First-principles data

According to r²SCAN+U, Y2CrRuO7 (space group Imma, no. 74) has a per-atom electron population of the occupied O(2p) states of 4.9 and an E_F-referenced center of mass of the occupied O 2p partial DOS of -3.82 eV.
According to r²SCAN + SOC, manganese(II) titanate (MnTiO3) (space group Cmcm, no. 63) has a magnetocrystalline anisotropy coefficient of 0.11 MJ/m³ and an E_MCA of 0.050 meV per magnetic atom.
At the r²SCAN+U level, CuMnF6 (space group R-3, no. 148) shows a calculated band-gap energy of 0.51 eV.
According to r²SCAN+rVV10, BAsO3 (space group P-1, no. 2) has a lattice vibrational free energy at 50 K of 98 meV per atom, a lattice vibrational free energy at 100 K of 97 meV per atom, a lattice vibrational free energy at 200 K of 88 meV per atom, a lattice vibrational free energy at 298 K of 74 meV per atom, a lattice vibrational free energy at 600 K of 0.0 meV per atom and a lattice vibrational free energy at 1000 K of -148 meV per atom.
According to DFT (r2SCAN), Ca2Zn2Ge (space group C2/m, no. 12) has a g(E_F) of 0.38 per eV per atom.
At the hybrid DFT (HSE06) level, Cu2Rh3Al5 (space group P4/mmm, no. 123) shows an electronic density of states near the Fermi level (within about 0.2 eV) of 0.221 states/eV per atom.
According to hybrid DFT (HSE06), V4MoSe10 (space group R3m, no. 160) has a calculated E_g^dir of 0.48 eV.
At the r²SCAN+rVV10 level, ScRh3(110) [Pm-3m] grown on Mg2Si(111) [Fm-3m] shows a shortest distance across the interface of 2.31 Å and an interface dipole potential of 1.33 eV.